Calculated properties

| Crystal | Space group | Method | Result |
|---|---|---|---|
| GaBN2 | Cm | LDA | volume of the unit cell (Z = 4) 135.1 Å³ |
| Mg5Cd3C4 | P-43m, cubic | HSE06 | volume of the unit cell 171.3 Å³; number of atoms in the cell 12; volume per atom 14.27 Å³ |
| Sr3OS2 | P-3m1, trigonal | r2SCAN+D3(BJ) | volume of the unit cell 140.3 Å³; number of atoms in the cell 6 |
| hexagonal Gd2O3 | - | r2SCAN | volume of the conventional unit cell 70.92 Å³; number of atoms in the cell 5 |